Simulation summary

crystal	symmetry	system	functional	remark	result
C15H18N2O5	P-1	-	r2SCAN+rVV10	-	electron effective mass along an axis tilted 2 degrees from [110] 6.4 m_e; effective mass mn* for electrons 24° away from the a axis 15 m_e
ordered Sr0.5Ca1.5RhAgN	Fmmm	-	r²SCAN	-	theoretical band gap 0.00 eV
Ag5O4PSe	P4/nmm	silver interstitial (Ag_i)	r2SCAN with HSE06 band edges	-	ε(+/0) − Ev 1.33 eV; Ec − ε(+/0) 0.02 eV
Co2O7P2	P2_1/c	at 300 K	r2SCAN+U	-	size of cubic forces relative to harmonic forces in per cent for classical thermal motion 13; Γ_4ph as a percentage of Γ_total for heat-carrying phonons 21; coherences' conductivity κC as a percentage of total lattice thermal conductivity 31
CNTaTi	R3m	(11-20)-oriented surface, 6.1 Å film	GGA-PBEsol	-	work function φ 3.89 eV
FePd2	Immm	-	r²SCAN	-	density of states at the Fermi energy 0.48 per eV per atom
Ag5InTe6	C2/m	-	r2SCAN+rVV10	-	Fermi-level DOS projected onto Ag 4d orbitals (per eV per Ag atom) 0.13; Fermi-level DOS projected onto In 5s orbitals (per eV per In atom) 0.063; Fermi-level DOS projected onto In 5p orbitals (per eV per In atom) 0.091; Fermi-level DOS projected onto Te 5s orbitals (per eV per Te atom) 0.013; Fermi-level DOS projected onto Te 5p orbitals (per eV per Te atom) 0.60
BCuPt3	R-3m	-	r²SCAN	-	CIELAB lightness L* 80; CIELAB a* 2; CIELAB yellow-blue coordinate b* 7; C* (CIELAB color) 8
Cs3SbTe4	I-43m	(110)-oriented surface	r2SCAN+rVV10	-	surface energy per unit area 0.24 J m-2
C3Nb3TaV2	P3m1	neutral niobium antisite on the tantalum site (Nb_Ta), 36-atom cell	HSE	-	DOS near EF (about ±0.4 eV) 0.309 states/eV per atom
KP6	Pm-3m	-	PET-OMAD-S (machine-learned potential)	without LO-TO splitting	ω_max(Γ) 493 1/cm
LaO4Y	P1	+3% biaxial strain in the (010) plane	GGA-PBEsol	-	frequency of the lowest Γ-point optical mode (negative values denote imaginary frequencies) 110.1 1/cm; direction-averaged optical dielectric constant 4.314; polarization-averaged long-wavelength refractive index 2.077
CInSc2 MAX phase	-	-	r²SCAN	-	occupied C 2p band center relative to the Fermi level -2.01 eV
1L-PtS2 contacted by Sb(01-12)	-	-	r2SCAN+rVV10	-	rigid work of separation 0.397 J m-2; contact work function 4.301 eV; change in vacuum level upon adsorption of the 2D material 0.622 eV
Pbcn W2C(111) on Pnma Sr3GeO(010)	-	-	r2SCAN+rVV10 with HSE06 band edges	this method failed a lab check: a barrier's change between two metals on one substrate	Schottky barrier Φn 0.760 eV; Schottky barrier Φp -0.102 eV
Al7PtSr2	P-4m2	-	r²SCAN	-	NN Al–Al separation 2.58 Å; NN Pt–Al separation 2.58 Å; NN Sr–Al separation 3.33 Å
MgNi2IrO6	R3	-	r2SCAN+U	-	C11 286 GPa; C12 127 GPa; C13 112 GPa; C33 260 GPa; C44 89.3 GPa; C14 6.0 GPa
CuWO4	P21/c	-	r2SCAN+U	-	NN W–O separation 1.83 Å; NN Cu–O separation 1.88 Å
BaNNbO2	P4mm	at 600 K	r²SCAN	-	median free path of the heat carriers 7.7 nm; median speed of heat-carrying phonons 3.4 km/s; median phonon scattering time for heat-carrying modes 3.5 ps
Sr3Sc2IrO9	P-3m1	-	r2SCAN + spin-orbit coupling	-	magnetocrystalline anisotropy constant 2.69 MJ/m³; anisotropy energy E_ani 3.3 meV per magnetic atom
cubic AlP(110) contacted by orthorhombic VB(010)	-	-	r2SCAN+rVV10 with HSE06 band edges	this method failed a lab check: a barrier's change between two metals on one substrate	Schottky barrier Φn 0.849 eV; Schottky barrier Φp 1.42 eV
AlGeO8Sc3	Cm	-	r²SCAN	-	avg. distance from Sc to its 4 NNs 2.027 Å
Pd5Sb3Sr	Cmcm	-	r²SCAN	-	CIELAB lightness L* 78; CIELAB a* 1; CIELAB yellow-blue coordinate b* 8; C* (CIELAB color) 8
Cu2MnGeS4	I-42m	-	r²SCAN	-	net spin moment 0.00 μB/atom